Calculated properties

[PBE] monoclinic Ni2CdZnO4 (Cm, No. 8) (remark: not the ground state): cell volume V (16 atoms) = 202.0 Å³
[r2SCAN] orthorhombic Cs4CuNi3O8 (Amm2, No. 38): cell volume V (32 atoms) = 699.5 Å³
[r2SCANh] LuFe2O4 (R-3m): cell volume V (hexagonal axes) = 252.6 Å³, number of atoms in the cell = 21
[r2SCAN] hexagonal ZrTi2Nb (P6/mmm, No. 191): cell volume V (12 atoms) = 230.6 Å³, volume per atom = 19.22 Å³
[r2SCAN+rVV10] orthorhombic BaAl2Se4 (Cccm, No. 66): cell volume V (28 atoms) = 801.4 Å³, volume per atom = 28.62 Å³
[r2SCAN] tetragonal LiScZrO4 (P4_322, No. 95): cell volume V (28 atoms) = 352.8 Å³
[rVV10] C20H13Br2N (P-1): cell volume V = 822.2 Å³, number of formula units Z = 2, volume per atom = 11.42 Å³
[r2SCAN] hexagonal Ca2BeSiF2 (P6_3/mmc, No. 194): cell volume V = 195.7 Å³, number of atoms in the cell = 12, volume per atom = 16.31 Å³